DFT results

Cs6WO6 (R-3) by HSE → theoretical least direct gap 3.34 eV